{"formula": "La2ThS4", "sg": "I-42d", "xc": "r2SCAN", "total spin moment per formula unit [μB]": 0.00}
{"formula": "Cs4Ca3H10", "sg": "I4/mmm", "xc": "r2SCAN", "total spin moment per formula unit [μB]": 0.00}
{"formula": "Ca2Rh3", "sg": "Cmce", "xc": "r2SCAN", "remark": "the magnetic order is undecided", "total spin moment per formula unit [μB]": 0.24}
{"formula": "RhGeP", "sg": "Pmn21", "xc": "r2SCAN", "total spin moment per formula unit [μB]": 0.00}
{"formula": "tetragonal Pt5SnSb", "sg": "P4/mmm", "xc": "r2SCAN", "total spin moment per formula unit [μB]": 0.00}
{"formula": "Gd2US5", "sg": "Pnma", "xc": "r2SCAN", "total spin moment per formula unit [μB]": 2.0}
{"formula": "monoclinic CrFeAs4", "sg": "P2/m", "xc": "r2SCAN", "total spin moment per formula unit [μB]": 0.00}
{"formula": "tetragonal zinc chromite", "sg": "I4_1/amd", "xc": "PBE", "total spin moment per formula unit [μB]": 0.00}
{"formula": "CsScS2", "sg": "R-3m", "xc": "r2SCAN+rVV10", "total spin moment per formula unit [μB]": 0.00}
{"formula": "CuGaCr4Se8", "sg": "F-43m", "xc": "r2SCAN", "remark": "the magnetic order is undecided", "total spin moment per formula unit [μB]": 12.00}
{"formula": "vanadium dioxide(R)", "xc": "PBEsol", "total spin moment per formula unit [μB]": 0.99}
{"formula": "tetragonal TaMoCo4Al2", "sg": "P4/mmm", "xc": "PBEsol", "remark": "another spin order may be lower", "total spin moment per formula unit [μB]": 4.42}
{"formula": "monoclinic BiGaSe3", "sg": "P2_1/m", "xc": "r2SCAN+rVV10", "total spin moment per formula unit [μB]": 0.00}
{"formula": "kesterite silver zinc tin sulfide", "xc": "r2SCAN", "total spin moment per formula unit [μB]": 0.00}
{"formula": "rhombohedral Li11Ni13O32", "sg": "R32", "xc": "r2SCAN", "total spin moment per formula unit [μB]": 1.00}
{"formula": "cubic Mn8N", "sg": "Fm-3m", "xc": "PBEsol", "remark": "doubtful", "total spin moment per formula unit [μB]": 0.31}